Compound  Space group  Method  Result
tetragonal BaLa<sub>5</sub>AlSiN<sub>2</sub>  P4/mmm, #123  DFT-r2SCAN  unit cell volume 269.6 Å³; number of atoms in the cell 10; volume per atom 26.96 Å³
gamma′-Ni<sub>3</sub>Ga  -  AM05  unit cell volume 43.77 Å³; number of atoms in the cell 4
orthorhombic C<sub>6</sub>H<sub>2</sub>K<sub>2</sub>N<sub>2</sub>O<sub>4</sub>  Pnma, #62  r²SCAN+rVV10  unit cell volume 750.1 Å³; number of atoms in the cell 64; volume per atom 11.72 Å³
trigonal TiAgAl<sub>3</sub>  P3m1, #156  r²SCAN+rVV10+SOC  unit cell volume (Z = 1) 89.53 Å³
monoclinic NaSb<sub>2</sub>  C2/m, #12  DFT-r2SCAN  unit cell volume 399.8 Å³; number of atoms in the cell 12; volume per atom 33.31 Å³
rhombohedral NaNbO<sub>3</sub>  R3c, #161  DFT-PBEsol  unit cell volume (hexagonal axes) 358.8 Å³; number of atoms in the cell 30
trigonal InSbSe  P-3m1, #164  r²SCAN+rVV10  unit cell volume 370.7 Å³; number of formula units Z 4
rhombohedral Ag<sub>6</sub>PtF<sub>12</sub>  R-3, #148  DFT-r2SCAN  unit cell volume (hexagonal axes) 848.7 Å³; number of formula units Z 3